Computed values

[DFT-r2SCAN] tetragonal EuIrSi3 (space group No. 107): average linear thermal expansivity at room temperature = 9.8 ppm/°C, mean coefficient of linear thermal expansion from 300 to 1000 K = 10.6 ppm/°C, mean linear CTE at room temperature (full QHA) = 10.3 ppm/°C, electronic part of the thermal expansion = 0.1 ppm/°C, average Gruneisen parameter at room temperature = 1.62, rate of pressure rise with temperature at constant volume at room temperature = 3.5 MPa/K
[HISS] Ni2B2ClF9 (space group P1), middle pair (remark: not the ground state): calculated widest band gap in the vicinity of the Fermi level = 5.720 eV, calculated highest occupied to lowest unoccupied eigenvalue gap = 5.720 eV, total spin magnetic moment of the cell = 8 Bohr magnetons, maximum spin magnetic moment on a single atom = 1.821 Bohr magnetons
[r²SCAN+rVV10] monoclinic Cd3(C4O4)2(OH)2 (space group No. 12): second-order elastic constant C11 = 55.0 GPa, second-order elastic constant C12 = 38.2 GPa, second-order elastic constant C13 = 53.1 GPa, second-order elastic constant C22 = 138 GPa, second-order elastic constant C23 = 44.5 GPa, second-order elastic constant C33 = 85.4 GPa
[r²SCAN+U+rVV10] CsFe2AuBr8 (space group C2/m): energy above the convex hull = 103 meV/atom, D_calc = 4.34 g cm⁻³, SOC-corrected formation energy = -0.748 eV per atom
[G0W0 from r²SCAN] trigonal LiSb4Te7 (space group No. 164): band narrowing at E_F from r2SCAN to G0W0 = -1 %, occupied quasiparticle bandwidth from one-shot GW on r2SCAN = 5.53 eV, G0W0 quasiparticle weight at the Fermi level (r2SCAN starting point) = 0.717
[DFT-r2SCAN] cubic CrRh3 (space group No. 221), calculated at 600 K (remark: metallic, and in good metals electrons carry most of the heat; the lattice part leaves out scattering by electrons, so may be too high): lattice heat conductivity = 7.7 W/m·K, κ_L (isotopically pure) = 7.7 W/m·K, lattice thermal conductivity at a grain size of 100 nm = 6.5 W/m·K, phonon thermal diffusivity D_ph = 2.6 mm²/s, volumetric heat capacity at constant volume = 3.01 MJ/(m³ K), heat-capacity-weighted anharmonic phonon linewidth as a percentage of frequency = 1.1
[DFT-r2SCAN] Fe3Co3Ge2 (space group Pmmm): enthalpy of formation = -0.10 eV per atom
[BLYP] cubic Li2PdAl (space group No. 216): density of states within about 0.2 eV of the Fermi energy = 0.388 states/eV per atom, mean Fermi speed = 8.156 10⁵ m/s, direction-averaged ω_p = 7.138 eV, ρ × λ (directional average) = 8.626 10⁻¹⁶ Ω m²
[DFT-r2SCAN] tetragonal Ta5Ga2Si (space group No. 140): 5d-projected electron count per Ta site in the occupied bands = 4.1, occupied Ta 5d band center relative to the Fermi level = -2.13 eV, 4s-projected electron count per Ga site in the occupied bands = 1.0, occupied Ga 4s band center relative to the Fermi level = -7.38 eV, 4p-projected electron count per Ga site in the occupied bands = 2.4, occupied Ga 4p band center relative to the Fermi level = -3.26 eV
[PBE0] α-quartz silicon(IV) oxide (space group No. 154), As–As defect pair (As_Si–As_Si) (remark: the host may rearrange around As_Si–As_Si(0)): transition level ε(0/2+) measured from the VBM = 3.22 eV
[r²SCAN+rVV10] SnSbAs (space group Imm2): total DOS at the Fermi energy calculated with SOC = 0.29 per eV per atom
[DFT (LDA)] Sc2NiTl (space group P4/mmm): density of states within about 0.2 eV of the Fermi energy = 0.652 states/eV per atom, mean Fermi speed = 4.406 10⁵ m/s
[r²SCAN+rVV10 shifted to the HSE06 gap] rhombohedral Pb4GeTeS4 (space group No. 160): ordinary index n_o at 589 nm (E ⊥ c) = 5.46, refractive index at 589 nm for light polarized along c = 5.16
[HSE06+BSE] Xe (space group P63/mmc): binding energy of the first direct exciton = 1.533 eV, excitation energy of the lowest-lying bright excitonic state = 5.849 eV, index of refraction n at a wavelength of 589 nm accounting for electron-hole attraction = 1.596 [experiment: Xe (solid, Fm-3m): exciton binding energy 1 eV (single crystal, n=1 Frenkel exciton), refractive index 1.485 (at 589 nm, 80 K)]
[DFT-r2SCAN] Zn2NI (space group Pnma): root-mean-square displacement of Zn along one axis at 298 K = 0.149 Å, root-mean-square displacement of N along one axis at 298 K = 0.095 Å, root-mean-square displacement of I along one axis at 298 K = 0.124 Å
[r²SCAN+rVV10] tetragonal Sr4La2Bi3O2 (space group No. 139): volume = 30.0 Å3/atom